Simulation summary

With r²SCAN, we obtain for the 119Sn Mössbauer spectrum of Cu₅SnAs (P4/mmm) an isomer shift against CaSnO3 or SnO2 (Sn) of 1.59 mm/s, a quadrupole splitting (Sn) of 0.84 mm/s, a field gradient Vzz (Sn) of -10.1 ×10²¹ V/m² and a field gradient's asymmetry (Sn) of 0.00.
Calculations on the 119Sn Mössbauer spectrum of SrMgSn (P4/nmm) with r²SCAN yield an isomer shift against CaSnO3 or SnO2 (Sn) of 1.81 mm/s, a quadrupole splitting (Sn) of -0.43 mm/s, a field gradient Vzz (Sn) of 5.17 ×10²¹ V/m² and a field gradient's asymmetry (Sn) of 0.00.